Calculated properties

TaNbAu [P21/m]
functional: r2SCAN
field gradient Vzz (Ta): 13.8 ×10²¹ V/m²
field gradient's asymmetry (Ta): 0.30
quadrupole coupling size (Ta): 1056 MHz
highest NQR line (Ta): 224 MHz
field gradient Vzz (Nb): -3.99 ×10²¹ V/m²

Cs3Sn2Br3Cl4 [Immm]
functional: r2SCAN+rVV10 shifted to the HSE06 gap
refractive index at long wavelengths: 2.13
electronic permittivity: 4.55
refractive index at 589 nm: 2.33
birefringence at long wavelengths: 0.351
birefringence at 589 nm: 0.462
onset of direct absorption at 1 per μm: 1.39 eV

ZrReSi [P-62m]
functional: r2SCAN
formation energy: -0.83 eV/atom

MgCuP [P4/nmm]
functional: r2SCAN
remark: without LO-TO splitting
highest zone-center phonon: 346 cm-1

ordered Cs0.6Na0.4Cl [Immm]
functional: r2SCAN+rVV10
electron density of states mass: 0.45 m_e
effective density of conduction states at 300 K: 7.5e+18 per cm³
distance to the next conduction band: 0.47 eV
hole mass: 3.4 m_e
hole density of states mass: 3.1 m_e
effective density of valence states at 300 K: 1.4e+20 per cm³

amorphous 81ZrO2·19Al2O3
functional: r2SCAN+rVV10
remark: a learned potential made the glass
Cahill-Pohl minimum thermal conductivity at 300 K: 1.1 W/(m K)
Cahill-Pohl minimum thermal conductivity at high temperature: 1.4 W/(m K)
longitudinal speed of sound: 6.35 km/s
transverse speed of sound: 3.28 km/s

ScHf4Al [C2/m]
functional: r2SCAN
quadrupole coupling size (Al): 1.75 MHz
highest NQR line (Al): 0.522 MHz

MoO(PO4) [Cc], at 300 K
functional: r2SCAN+U
lattice thermal conductivity within one 100 nm grain (a): 4.9 W/(m K)
lattice thermal conductivity within one 100 nm grain (b): 2.4 W/(m K)
lattice thermal conductivity within one 100 nm grain (c): 4.3 W/(m K)